First-principles data

Calculations on chalcopyrite GaCuTe₂ with PET-OMat-S (machine-learned potential) yield a conventional cell volume (Z = 4) of 451.2 Å³.

Calculations on Ir₂PtCuCo₂Si₆ in Pm, monoclinic with MACE-MPA-0 (machine-learned potential) (remark: doubtful: the cells may differ in a second way, such as a distortion that only some of them made, so their differences needn't come from the stated change) yield a conventional cell volume (12 atoms) of 172.9 Å³.

Calculations on PdRu in P-3m1 with HSEsol yield a conventional cell volume of 109.5 Å³, a number of formula units Z of 4 and a volume per atom of 13.68 Å³.

Calculations on cubic elpasolite InKCs₂Cl₆ with LDA yield a conventional cell volume of 1193 Å³ and a number of atoms in the cell of 40.

With r²SCAN, we obtain for niobium carbide (Nb₃C) in C2/m, monoclinic a conventional cell volume of 727.7 Å³ and a number of atoms in the cell of 48.

Calculations on Ca2SnGeTe4 in P2/m with MS1 yield a conventional cell volume of 252.9 Å³, a number of formula units Z of 1 and a volume per atom of 31.61 Å³.

With HSE06, we obtain for lanthanum rhodium carbide (LaRhC₂) in P4₁, tetragonal a conventional cell volume of 239.8 Å³ and a number of atoms in the cell of 16.

Calculations on intermetallic Sr₂MgIn in Cmcm, orthorhombic with r²SCAN yield a conventional cell volume (16 atoms) of 556.8 Å³ and a volume per atom of 34.80 Å³.